Formula	Space group	System	Functional	Remark	Result
Sr$_3$FeRuO$_7$	I4mm	-	r2SCAN+U	-	shear modulus 69.6 GPa; Young's modulus 176 GPa; Poisson ratio 0.27; density 5.59 g/cm³; hydrostatic bulk modulus 121 GPa; universal anisotropy index 0.26
CaLaNi$_4$Ge$_4$	P4/mmm	-	r2SCAN meta-GGA	-	electrons per atom (filled shells, La 5d) 2.3; band centre from the Fermi level (filled shells, La 5d) -2.80 eV; electrons per atom (filled shells, La 4f) 0.2; band centre from the Fermi level (filled shells, La 4f) -2.08 eV; electrons per atom (filled shells, Ni 3d) 8.9; band centre from the Fermi level (filled shells, Ni 3d) -2.00 eV
SrGaAsO	P6$_3$mc	T = 600 K	r2SCAN meta-GGA	-	lattice thermal conductivity within one 100 nm grain (a) 3.8 W/(m K); lattice thermal conductivity within one 100 nm grain (b) 3.8 W/(m K); lattice thermal conductivity within one 100 nm grain (c) 1.8 W/(m K)
Ti5VGa6	Immm	-	r2SCAN meta-GGA	-	electrons per atom (filled shells, Ga 4p) 2.4; band centre from the Fermi level (filled shells, Ga 4p) -3.38 eV
HoHSe	P-6m2	-	r2SCAN meta-GGA	-	electron Frohlich coupling 0.514; electron polaron binding 24 meV; electron polaron mass 0.28 m_e; hole Frohlich coupling 0.508; hole polaron binding 24 meV; hole polaron mass 0.25 m_e
LiV$_2$O$_4$	Imma	-	r2SCAN+U	-	density 4.07 g/cm³; energy above competing phases 22 meV/atom
VCuZn	Cmme	-	r2SCAN meta-GGA	-	bulk modulus 144 GPa
Ti$_2$Co$_3$NiSiGe$_3$	P1	-	r2SCAN meta-GGA	-	energy of formation -0.3 eV per atom
FeIr$_2$Pt	I-4m2	-	r2SCAN meta-GGA	-	volume 14 Å³ per atom
Ni2AuGa	Fm-3m	-	LAK	-	volume 14 Å³ per atom
AgCd$_2$AlS$_4$	I-42m	-	r2SCAN meta-GGA	-	electrons per atom (filled shells, Ag 4d) 9.9; band centre from the valence band top (filled shells, Ag 4d) -2.51 eV; electrons per atom (filled shells, Cd 4d) 10; band centre from the valence band top (filled shells, Cd 4d) -7.88 eV; electrons per atom (filled shells, Al 3p) 1.6; electrons per atom (filled shells, S 3p) 5.0
AgSn$_2$As$_3$	Cc	T = 300 K	r2SCAN+rVV10	metallic, and in good metals electrons carry most of the heat; the lattice part leaves out scattering by electrons, so may be too high	lattice thermal conductivity (a) 3.3 W/(m K); lattice thermal conductivity (b) 3.1 W/(m K); lattice thermal conductivity (c) 3.3 W/(m K)